| Compound | Symmetry | System | Theory | Remark | Result |
|---|---|---|---|---|---|
| F6 In2 Si1 | Fmmm | n-type conduction | r²SCAN + spin-orbit coupling | - | thermopower at 300 K for a doping level of 1e+18 cm⁻³ -521 μV K⁻¹; thermopower at 300 K for a doping level of 1e+19 cm⁻³ -325 μV K⁻¹; thermopower at 300 K for a doping level of 1e+20 cm⁻³ -147 μV K⁻¹; thermopower at 300 K for a doping level of 1e+21 cm⁻³ -39 μV K⁻¹ |
| CaZnAsF | P4/nmm | electrons | r²SCAN + spin-orbit coupling | - | thermopower at 300 K for a doping level of 1e+18 cm⁻³ -367 μV K⁻¹; thermopower at 300 K for a doping level of 1e+19 cm⁻³ -183 μV K⁻¹; thermopower at 300 K for a doping level of 1e+20 cm⁻³ -65 μV K⁻¹ |
| GaAl3Sb4 | P-43m | holes | HSE06 + spin-orbit coupling | - | thermopower at 300 K for a doping level of 1e+18 cm⁻³ 420 μV K⁻¹; thermopower at 300 K for a doping level of 1e+19 cm⁻³ 229 μV K⁻¹; thermopower at 300 K for a doping level of 1e+20 cm⁻³ 82 μV K⁻¹; thermopower at 300 K for a doping level of 1e+21 cm⁻³ 25 μV K⁻¹ |
| Heusler LiAg2In | - | hole-type charge carriers | r²SCAN + spin-orbit coupling | The undoped crystal's own electrons and holes change the coefficient by 10 μV/K or more up to 10²¹ per cm³ at 300 K, up to 10²¹ at 600 K and up to 10²¹ at 900 K, and the second set's often at heavier doping and lower temperature too. Those values hang on the overlap, and on giving electrons and holes the same relaxation time. r2SCAN can close a real gap | thermopower at 300 K for a doping level of 1e+18 cm⁻³ 0 μV K⁻¹; thermopower at 300 K for a doping level of 1e+19 cm⁻³ 0 μV K⁻¹; thermopower at 300 K for a doping level of 1e+20 cm⁻³ 0 μV K⁻¹; thermopower at 300 K for a doping level of 1e+21 cm⁻³ 0 μV K⁻¹ |